Computed values

## zinc-blende ZnTe, Te_Zn center
r2SCAN+rVV10 with HSE06 band edges results
zero-phonon energy for hole capture at a centre of charge -1: 1.22 eV
structural relaxation energy after a defect of charge -1 captures a hole: 0.52 eV
average phonon energy ⟨ħω⟩ for hole trapping at a defect of charge -1: 9 meV
HR factor S, lower limit (h⁺ capture, charge state -1): 58.4
classical nonradiative hole-trapping barrier (defect charge -1 before capture): 0.24 eV
emission peak energy for radiative hole capture in charge state -1: 0.70 eV